## Ba<sub>3</sub>NiO<sub>5</sub> [I4/mcm]
r²SCAN+U results
unit cell volume (36 atoms): 612.0 Å³
volume per atom: 17.00 Å³

## LiPbAs [P4/nmm]
mBEEF results
cell volume V (6 atoms): 129.6 Å³

## TaNi<sub>2</sub>Si<sub>2</sub> [I4/mmm]
HSE06 results
unit cell volume: 126.0 Å³
number of atoms in the cell: 10

## NaAlSnPbO6 [R3]
HSE06 results
volume of the unit cell (hexagonal axes, 30 atoms): 350.3 Å³

## SnTiGe2Te2 [P4mm]
LDA results
volume of the unit cell: 129.8 Å³
number of atoms in the cell: 6
volume per atom: 21.63 Å³

## Li<sub>2</sub>PtF<sub>6</sub> [P4<sub>2</sub>/mnm]
PBEsol results
unit-cell volume: 197.0 Å³
number of formula units Z: 2

## KMnSe<sub>2</sub> [R3m]
PBE results
remark: not the ground state
unit-cell volume (hexagonal axes, 12 atoms): 301.6 Å³
volume per atom: 25.13 Å³

## Sc<sub>4</sub>GaC<sub>2</sub>Sb [P-6m2]
LDA results
unit cell volume: 133.4 Å³
number of formula units Z: 1
volume per atom: 16.67 Å³